DFT results

Q: What does r2SCAN+rVV10 give for NaBiO2 (P42mc)?
A: The magnetic moment per formula unit is 0.00 μB.

Task: estimate the PBE0 result for BaSr7Ga4Nb4O24 (P-43m).
Answer: total magnetic moment per formula unit 0.00 μB

Q: What does r2SCAN give for Zr16N15 (Im-3m)?
A: The magnetic moment per formula unit is 0.00 μB.

Task: estimate the PBEsol+SOC result for hexagonal Mn3Sn (remark: other calculations of this phase find no net moment).
Answer: net magnetic moment 9.73 μB/formula unit

Q: What does r2SCAN+rVV10 give for Sn3SiO5 (P-6)?
A: The magnetic moment is 0.00 μB per formula unit.

Q: What does r2SCAN give for V2MnSi6 (C222)?
A: The total magnetic moment per formula unit is 0.96 μB.

Task: estimate the r2SCAN result for NdCo2AsN (Cmcm) (remark: 4f moments left out).
Answer: total magnetic moment per formula unit 0.00 μB

Task: estimate the r2SCAN+rVV10 result for CdAl2SnSb4 (I-4).
Answer: total magnetic moment per formula unit 0.00 μB